Calculated properties

According to DFT (PBEsol), NiCu₂In in P4/mmm, No. 123 has an elastic Debye temperature of 327.7 K. According to DFT (LDA), TiAlC₂ in P4/mmm, No. 123 has an elastic Debye temperature of 813.0 K. At the MACE-MPA-0 (machine-learned potential) level, Li₆TaNbO₈ in P-1, No. 2 shows an elastic Debye temperature of 471.3 K. At the DFT (PBEsol) level, LuScGa₄S₈ in C2/m, No. 12 shows an elastic Debye temperature of 287.0 K. According to DFT (PBEsol), NaAgCdGeO4 in I-4 has an elastic Debye temperature of 238.0 K. At the DFT (PBEsol) level, LaAuCuGa in R3m, No. 160 shows an elastic Debye temperature of 204.9 K. At the SevenNet-0+D3(BJ) (machine-learned potential) level, La₂AgAuO₄ in P-1, No. 2 (1/1 superlattice) shows an elastic Debye temperature of 254.5 K. According to PET-OMat-S (machine-learned potential), ordered ScTe₀.₂₅Se₀.₇₅ in Pm-3m, No. 221 has an elastic Debye temperature of 273.9 K. At the DFT (r2SCAN) level, γ-MoC in P-6m2, No. 187 shows an elastic Debye temperature of 816.3 K. As measured, MoC (phase not stated) has a Debye temperature of 620 K. According to DFT (PBEsol), CuAl₃Sb₂Te₂ in P-4m2, No. 115 has an elastic Debye temperature of 259.7 K. According to DFT (PBEsol), Hf₃Nb₄N₇ in C2/m, No. 12 has an elastic Debye temperature of 552.5 K. At the rev-vdW-DF2 level, ordered In₀.₅Sc₀.₅N in P-3m1, No. 164 shows an elastic Debye temperature of 451.8 K. At the DFT (r2SCAN) level, YbI2 in Pnma shows an elastic Debye temperature of 126.6 K. According to DFT (PBEsol), HfPtPdCu in I-4m2, No. 119 has an elastic Debye temperature of 310.4 K. At the DFT (r2SCAN) level, Ti4Si5Ge3 in Cm shows an elastic Debye temperature of 595.0 K. According to MACE-MPA-0 (machine-learned potential), BaPbPtO₃ in C2/m, No. 12 has an elastic Debye temperature of 231.1 K.